When Ag2InAlO4 (space group Pc, No. 7) is calculated with r2SCAN meta-GGA, the density is 6.06 g/cm³, the energy above competing phases is 169 meV/atom and the cohesive energy is 4.43 eV/atom. When Zr3ReAl3Si2 (space group P-62m, No. 189) is calculated with DFT-LDA, the density of states within about 0.2 eV of the Fermi level is 0.568 states/eV per atom. We ran HSE06 hybrid DFT on GeSi2As3 (space group C2/m, No. 12) and found that its computed layer band gap is 2.36 eV. We ran optB88-vdW+U on Sr6AlFeO2 (space group Fm-3m) (-0.5% uniaxial strain along [111]) and found that its density of states within about 0.2 eV of the Fermi level is 1.220 states/eV per atom, its spin polarisation near the Fermi level is -62.77 % and its largest spin moment on one atom is 3.556 μB. We ran r2SCAN meta-GGA on Ca2AlAsO6 (space group Cc) (no spin) and found that its formation energy is -2.68 eV/atom. When C14H14N2Na2O5 (space group Pc, No. 7) is calculated with HSE06 hybrid DFT, the computed least direct gap is 3.68 eV and the computed band gap with spin-orbit coupling is 3.68 eV. We ran r2SCAN meta-GGA on La3AuGeS7 (space group P63) and found that its gap slope with pressure is -23.9 meV/GPa, its computed gap slope with log volume is 1.58 eV, its computed least direct gap slope with log volume is 1.61 eV and its hydrostatic bulk modulus is 66.0 GPa. When WCo5Al4 (space group P4/mmm, No. 123) is calculated with r2SCAN meta-GGA, the field gradient Vzz (W) is 10.7 ×10²¹ V/m² and the field gradient's asymmetry (W) is 0.00. When NbW2S3Te3 (space group Cm, No. 8) (+2.4% (100) biaxial strain, out-of-plane dimension fixed) is calculated with r2SCAN meta-GGA, the computed band gap is 0.00 eV. When YHf2N3 (space group Immm, No. 71) is calculated with r2SCAN meta-GGA, the interband ε2 (0.5 eV) is 40, the interband ε2 (0.75 eV) is 12, the interband ε2 (1 eV) is 4.2, the interband ε2 (1.25 eV) is 2.0, the interband ε2 (1.5 eV) is 1.1 and the interband ε2 (2 eV) is 0.53. When antisite Sr on the Cu sublattice in Sr2CuO2Br (space group R-3m, No. 166) is calculated with r²SCAN with HSE06 band edges, the transition level above valence band (+1/0) is 3.41 eV, the transition level below conduction band (+1/0) is 0.78 eV, the transition level above valence band (0/-1) is 3.85 eV and the transition level below conduction band (0/-1) is 0.33 eV. We ran r2SCAN meta-GGA on the neutral Cu vacancy in Cu2ZnO4 (space group Fd-3m, No. 227) (Cu-rich limit) and found that its unrelaxed formation energy is 6.19 eV. We ran r2SCAN meta-GGA on Y4C2F (space group Imma, No. 74) and found that its volume is 19.0 Å³/atom. We ran rVV10 on Ir3P3I5Cl (space group P31m, No. 157) and found that its formation energy is -0.47 eV/atom. When the CdMgTe (62.5% Cd)/CdSTe (68.75% Te) interface, strained to CdTe (001) is calculated with HSE06 + spin-orbit coupling, the electron barrier from the first layer into the second is -0.621 eV, the hole barrier from the first layer into the second is -0.161 eV, the computed first layer's gap is 1.831 eV and the computed second layer's gap is 1.050 eV. We ran r²SCAN+rVV10 shifted to the HSE06 gap on Ba3PN (space group Pmc21, No. 26) and found that its refractive index at long wavelengths is 2.68, its electronic permittivity is 7.18, its refractive index at 589 nm is 3.15, its birefringence at long wavelengths is 0.033, its birefringence at 589 nm is 0.078 and its onset of direct absorption at 1 per μm is 1.81 eV. We ran HSE06 hybrid DFT on O-site N in Ca3MgO4 (space group Cmmm, No. 65) (4h position, fractional coordinates 0.26, 0, 0.5) and found that its transition level above valence band (+2/0) is 1.25 eV, its transition level below conduction band (+2/0) is 4.36 eV, its transition level above valence band (0/-1) is 2.41 eV and its transition level below conduction band (0/-1) is 3.20 eV. We ran revM11 on Cd7ZnS8 (space group Imm2) and found that its computed widest gap near the Fermi level is 6.021 eV and its computed gap between filled and empty levels is 6.021 eV. When NdY3S6 (space group P21/m) (at 300 K) is calculated with r2SCAN meta-GGA, the lattice thermal conductivity (a) is 2.4 W/(m K), the lattice thermal conductivity (b) is 4.6 W/(m K) and the lattice thermal conductivity (c) is 3.1 W/(m K). When CaYB12 (space group Fm-3m) is calculated with r2SCAN meta-GGA, the field gradient Vzz (Ca) is 0.00 ×10²¹ V/m², the field gradient Vzz (Y) is 0.00 ×10²¹ V/m², the field gradient Vzz (B) is -1.22 ×10²¹ V/m², the field gradient's asymmetry (B) is 0.09, the quadrupole coupling size (B) is 1.20 MHz and the highest NQR line (B) is 0.600 MHz. When Sr3Ga4Al2 (space group P-6m2) is calculated with r2SCAN meta-GGA, the shear modulus is 34.0 GPa, the Young's modulus is 81.8 GPa, the Poisson ratio is 0.20, the density is 4.15 g/cm³, the hydrostatic bulk modulus is 44.3 GPa and the universal anisotropy index is 0.26. When GaCl2I (space group C2/m, No. 12) (under 3 GPa) is calculated with optPBE-vdW, the volume is 28.8 Å³/atom. We ran r2SCAN meta-GGA on SrCaPdAg (space group Amm2) (remark: metallic, and in good metals electrons carry most of the heat) and found that its bulk over shear modulus is 2.18, its longitudinal sound speed is 3.54 km/s, its transverse sound speed is 1.89 km/s, its mean sound speed is 2.11 km/s, its Debye temperature is 209 K and its minimum lattice thermal conductivity is 0.45 W/(m K). We ran PET-OMAD-S (machine-learned potential) on CsRbS (space group R-3m, No. 166) and found that its lowest optical phonon at the zone centre (negative if imaginary) is 40.09 cm⁻¹.